DFT results

Formula & Symmetry & System & Theory & Result \\
\hline
monoclinic Na$_{3}$LiSb$_{2}$Se$_{6}$ & C2/m, monoclinic & - & r²SCAN & hull distance 48 meV per atom; energy of cohesion 2.89 eV per atom; N(E$_{F}$) 0.41 per eV per atom; bare Sommerfeld coefficient 11.8 mJ/(mol K²); ρ 4.57 g/cm^3; DFT+SOC formation energy -0.802 eV per atom \\
cubic intermetallic Nb$_{2}$MoCo & Fm$\bar{3}$m, cubic & (110) face, 6.6 Å thick & PBEsol+DMFT & Sommerfeld parameter γ 13.496 mJ/(mol K²) \\
rhombohedral intermetallic CoFe & R$\bar{3}$m, rhombohedral & - & PBEsol+DMFT & Sommerfeld parameter γ 20.80 mJ/(mol K²) \\
tetragonal barium silver indium germanide (BaAgIn$_{2}$Ge) & I4mm, tetragonal & - & r²SCAN & hull distance 0.0 meV per atom; energy of cohesion 3.18 eV per atom; N(E$_{F}$) 0.21 per eV per atom; bare Sommerfeld coefficient 2.55 mJ/(mol K²); ρ 6.91 g/cm^3 \\
cubic intermetallic Pd$_{7}$Hg & Fm$\bar{3}$m, cubic & - & PBEsol+DMFT & Sommerfeld parameter γ 32.456 mJ/(mol K²) \\
tetragonal silver copper aluminum telluride (AgCuAl$_{2}$Te$_{4}$) & I$\bar{4}$2m, tetragonal & - & GGA-PBEsol & lowest Γ-point phonon frequency excluding acoustic modes (imaginary reported as negative) 45.58 cm⁻¹; average linear thermal expansion coefficient at 300 K 5.767 10⁻⁶/K; mean Gruneisen parameter ⟨γ⟩ (300 K) 0.678; isobaric heat capacity C$_{p}$ at T = 300 K 189.12 J/(mol K); entropy (298.15 K) 316.24 J/(mol K) \\
tetragonal intermetallic NbPd & P4/nmm, tetragonal & - & PBEsol+DMFT & Sommerfeld parameter γ 4.452 mJ/(mol K²) \\
monoclinic Ni$_{8}$As$_{2}$P & C2/m, monoclinic & - & r²SCAN & hull distance 34 meV per atom; energy of cohesion 4.48 eV per atom; N(E$_{F}$) 0.41 per eV per atom; bare Sommerfeld coefficient 10.8 mJ/(mol K²); ρ 8.64 g/cm^3 \\
tetragonal platinum selenide (PtSe) & P4$_{2}$/mmc, tetragonal & - & r²SCAN, harmonic, at constant volume & lattice specific heat at 298 K in the harmonic approximation (r2SCAN) 46.6 J/(mol K) \\
Tl2SnF6 & P-3m1 & - & r²SCAN & lattice vibrational entropy at 50 K 75.6 J/(mol K); lattice vibrational entropy at 100 K 152.1 J/(mol K); lattice vibrational entropy at 200 K 261.0 J/(mol K); lattice vibrational entropy at 298 K 336.6 J/(mol K); lattice vibrational entropy at 600 K 483.3 J/(mol K); lattice vibrational entropy at 1000 K 594.9 J/(mol K) \\
orthorhombic intermetallic VCo$_{4}$Ga$_{3}$ & Cmcm, orthorhombic & 2.5 GPa & PBEsol+DMFT & Sommerfeld parameter γ 39.448 mJ/(mol K²) \\
orthorhombic intermetallic Sc$_{2}$Mg$_{3}$Zr$_{3}$ & Amm2, orthorhombic & - & r²SCAN & hull distance 113 meV per atom; energy of cohesion 3.72 eV per atom; N(E$_{F}$) 0.70 per eV per atom; bare Sommerfeld coefficient 13.20 mJ/(mol K²); ρ 3.91 g/cm^3 \\
tetragonal vanadium cobalt boride (V$_{2}$CoB$_{2}$) & P4/mbm, tetragonal & - & r²SCAN & hull distance 42 meV per atom; energy of cohesion 5.98 eV per atom; N(E$_{F}$) 0.36 per eV per atom; bare Sommerfeld coefficient 4.25 mJ/(mol K²); ρ 6.51 g/cm^3 \\
cubic strontium tantalum oxide (Sr$_{3}$Ta$_{4}$O$_{12}$) & Im$\bar{3}$, cubic & - & r²SCAN, harmonic & edge wavenumber ratio ν$_{high}$/ν$_{low}$ for the first gap in the r2SCAN lattice vibration spectrum (1 in the absence of a gap) 1.16; vibrational zero-point energy at the r²SCAN level 60.0 meV per atom; r²SCAN-calculated S$_{vib}$ at 298 K 428 J/(mol K) \\
tetragonal barium copper selenide (BaCu$_{4}$Se$_{4}$) & I4/m, tetragonal & - & r²SCAN & hull distance 99 meV per atom; energy of cohesion 3.67 eV per atom; N(E$_{F}$) 0.81 per eV per atom; bare Sommerfeld coefficient 17.10 mJ/(mol K²); ρ 6.02 g/cm^3 \\
cubic intermetallic Sc$_{4}$CuRu$_{3}$ & Im$\bar{3}$m, cubic & - & PET-OMAD-S (machine-learned potential) & average linear thermal expansion coefficient at 300 K 9.947 10⁻⁶/K; mean Gruneisen parameter ⟨γ⟩ (300 K) 1.575; isobaric heat capacity C$_{p}$ at T = 300 K 189.84 J/(mol K); entropy (298.15 K) 252.96 J/(mol K) \\